Simulation summary

When the Al2O3(01-12) (R-3c)/TiO2(100) (P42/mnm) interface is calculated with r²SCAN+rVV10, the work of separation per unit area is 1.61 J/m², the shortest distance across the interface is 1.82 angstrom and the interface dipole barrier is -0.792 eV.
We ran DFT (r2SCAN) on the calcium titanium nitride CaTiN2 in R-3m, no. 166 and found that its convex hull distance ΔE_hull is 35 meV/atom, its E_coh is 5.69 eV atom⁻¹ and its volumetric mass density is 4.18 g/cm3.
When the thallium strontium manganese fluoride Tl4SrMn3F12 in Im-3m, no. 229 is calculated with r²SCAN+U, the atomic volume is 17 A^3/atom.
We ran r²SCAN-L on Pd4NiAu in P4/mmm and found that its atomic volume is 15 A^3/atom.
We ran PBE0 on the vacancy-Y pair (V(Al)–Y(Al)) in sapphire (Al2O3) (remark: Y_Al–v_Al can rearrange into a lower defect) and found that its metastable (-1/-2) double acceptor level above the valence band is 2.38 eV and its metastable (-2/-3) triple acceptor level above the valence band is 2.33 eV.
We ran Boltzmann equation in PET-MAD, on a structure that the potential relaxed and DFT didn't on Pb6V2O11 in P1 (temperature: 300) and found that its mode-averaged relative phonon linewidth ⟨Γ/ω⟩ (MLFF + BTE, 300 K) is 11.54 %.
We ran PBEsol on HSE06 bands with spin–orbit coupling on the strontium telluride SrTe in P63/mmc, no. 194 and found that its hole mobility within the (001) plane at 300 K is 69.95 cm²/(V s), its μ_h along c at 300 K is 42.49 cm²/(V s), its hole mobility along the stress direction at 300 K is 69.95 cm²/(V s) and its average hole mobility perpendicular to the stress at 300 K is 56.22 cm²/(V s).
When the lanthanum scandium oxide LaSc3O6 in Imm2, no. 44 is calculated with DFT-PBEsol, the calculated minimum direct energy gap is 3.569 eV.
We ran DFT (r2SCAN) on the calcium tin molybdenum oxide Ca2SnMoO6 in P21/c, no. 14 and found that its electron DOS effective mass is 3.9 m_0, its effective density of states for electrons at T = 300 K is 1.9e+20 cm^-3, its separation between the lowest conduction band and the next one of the same spin is 0.00 eV, its separation between E_c↑ and E_c↓ is 0.72 eV, its m_h* is 6.1 m_0 and its m*_DOS,h is 6.9 m_0.
When Sr incorporated on the Rb sublattice (Sr(Rb)) in Rb-Na-Au-Bi compound RbNa2Au3Bi2 in R-3m, no. 166 (1 in 4) is calculated with hybrid DFT (HSE06), the calculated energy gap between occupied and unoccupied states is 0.000 eV.
When Cs2P2S5O in Imm2, no. 44 is calculated with DFT (r2SCAN), the calculated energy band gap is 2.9 eV.
We ran r²SCAN with spin–orbit coupling on conduction-band electrons in calcium nickel boride Ca3Ni7B2 in R-3m, no. 166 (remark: The undoped crystal's own electrons and holes change the coefficient by 10 μV/K or more up to 10²¹ per cm³ at 300 K, up to 10²¹ at 600 K and up to 10²¹ at 900 K, and the second set's often at heavier doping and lower temperature too. Those values hang on the overlap, and on giving electrons and holes the same relaxation time. r2SCAN can close a real gap. HSE06 gives these bands no gap) and found that its Seebeck coefficient S at T = 900 K and doping concentration 1e+18 cm⁻³ is -20 uV/K, its Seebeck coefficient S at T = 900 K and doping concentration 1e+19 cm⁻³ is -20 uV/K, its Seebeck coefficient S at T = 900 K and doping concentration 1e+20 cm⁻³ is -21 uV/K and its Seebeck coefficient S at T = 900 K and doping concentration 1e+21 cm⁻³ is -26 uV/K.